DFT results

When Ta6Co16Ge7 [Fm-3m] is calculated with r2SCAN meta-GGA, the Fermi-level DOS including spin-orbit effects is 0.55 per eV per atom.

We ran r2SCAN meta-GGA on Y2Zn6Ge3 [P-62m] and found that its Im ε_inter at ħω = 3 eV is 23 and its Im ε_inter at ħω = 5 eV is 8.2.

We ran r²SCAN with HSE06 band edges on lutetium on the strontium site (Lu_{Sr}) in SrLuCuS3 [Cmcm] and found that its (0/+) level relative to the valence band maximum is 2.23 eV and its (0/+) level's depth below the conduction band minimum is 0.04 eV.

We ran r²SCAN+rVV10 on C32H30Cu2N6O6 [P-1] and found that its Pugh ratio (K/G) is 1.92, its longitudinal wave speed cL is 3.73 km/s, its transverse acoustic velocity is 2.07 km/s, its average sound velocity is 2.30 km/s, its characteristic Debye temperature Θ is 324 K and its theoretical minimum κL is 0.98 W m-1 K-1.

We ran r²SCAN+rVV10 on SrSb5 [C2/m] and found that its EFG tensor eigenvalue Vzz for Sr is -6.15 ×10²¹ V/m², its quadrupole asymmetry parameter for strontium is 0.51, its Sr quadrupolar coupling magnitude is 45.4 MHz and its highest Sr NQR frequency is 7.40 MHz.

When LaYGaIn [F-43m] is calculated with DFT-LDA, the ΔHf is -0.56 eV/atom.

When PbHf(BO3)2 [R-3] is calculated with r2SCAN meta-GGA, the K0 is 116 GPa.

When KAm2NbO6 [C2/m] is calculated with r2SCAN meta-GGA, the ΔE to next VB (same spin) is 0.00 eV.

We ran SCAN+rVV10 on NiAgPd2Au2 [P3m1] and found that its density of electronic states g(E) within roughly 0.2 eV on either side of the Fermi level is 0.792 states/eV per atom and its largest atomic spin magnetic moment is 0.690 μ_B.

When B2 MnNi [Pm-3m] is calculated with r2SCAN meta-GGA, the density of states at the Fermi level is 0.51 per eV per atom.

When the (101) facet of LaRh3Si2 [Imma] (terminated by half a layer of Rh over 2 Si) is calculated with r2SCAN meta-GGA, the mean in-plane tensile surface stress is 2.0 N/m.

We ran r²SCAN with HSE06 band edges on ScH2 on GaAs(110) (remark: this method failed its lab check) and found that its n-type Schottky barrier height is 0.59 eV and its p-type Schottky barrier height is 0.63 eV.

We ran r²SCAN+rVV10 on orthorhombic P(010) covered by loellingite FeAs2(010) and found that its ideal work of separation is 0.17 J/m^2, its shortest interatomic distance across the interface is 2.35 Å and its interfacial dipole is 0.25 eV.

When Sr2AgGa [P4/mmm] is calculated with r2SCAN meta-GGA, the reflectance dip wavelength is 680 nm and the reflectance at the dip minimum is 52 %.

We ran r²SCAN+U+rVV10 on Cs2LiMnCl6 [C2/m] and found that its fully spin-polarised energy range at the top of the valence band is 0.66 eV and its width of the fully spin-polarized energy window above the CBM is 2.63 eV.

We ran r²SCAN+rVV10 on Rb3Sc2TiTe6 [C2/m] and found that its ΔE to next VB (same spin) is 0.28 eV.

When Mg3Pd5Ag [P63/mcm] is calculated with r2SCAN meta-GGA, the Im ε_inter at ħω = 3 eV is 8.9 and the Im ε_inter at ħω = 5 eV is 3.7.

When V2MoS6 [C2/m] is calculated with r²SCAN+rVV10, the ΔHf is -0.93 eV/atom.

We ran r2SCAN meta-GGA on SrPt2Al5 [Immm] and found that its unscreened Drude plasma frequency ħω_p is 4.91 eV, its lowest bare plasma energy over all polarisations is 4.42 eV, its first (lowest) plasmon energy is 15.08 eV, its −ε1/ε2 at 633 nm is 0.24, its solar absorptance αs (opaque) is 39 % and its luminous transmittance T_lum for a 10 nm thin film is 28 %.

We ran r²SCAN+rVV10 on Ga6AlPSb6 [Imm2] (biaxially strained by -3% in the (001) plane, cell otherwise fixed) and found that its hole eff. mass (directional harmonic avg.) is 0.179 m₀, its strain energy is 22.59 meV per atom and its mean in-plane normal stress in the tension-positive convention is -4.758 GPa.

We ran r²SCAN with HSE06 band edges on Sn on Bi's site in BiB3O6 [Pca21] and found that its (0/+) level relative to the valence band maximum is 1.94 eV, its (0/+) level's depth below the conduction band minimum is 3.44 eV, its (-/0) level relative to the valence band maximum is 2.26 eV and its (-/0) level's depth below the conduction band minimum is 3.12 eV.

We ran HSE06 + SOC on a Zn0.5Hg0.5Se/MgSe0.3125S0.6875 heterostructure, (110) orientation, at the in-plane lattice constant of InP and found that its Ec(MgS0.6875Se0.3125) - Ec(Hg0.5Zn0.5Se) is 1.551 eV, its Ev(Hg0.5Zn0.5Se) - Ev(MgS0.6875Se0.3125) is 1.218 eV, its calculated band gap of Zn0.5Hg0.5Se is 0.850 eV and its calculated band gap of MgSe0.3125S0.6875 is 3.618 eV.

When Al2TeSe2 [P1] is calculated with MGGAC (remark: doubtful), the hole eff. mass (directional harmonic avg.) is 0.836 m₀.

We ran r2SCAN meta-GGA on Hf2Ti3Ge3 [P63/mcm] and found that its volumetric mass density is 8.44 g cm⁻³, its decomposition energy (negative if stable) is 166 meV per atom, its cohesive energy per atom is 5.43 eV/atom and its DOS(EF) is 0.54 per eV per atom.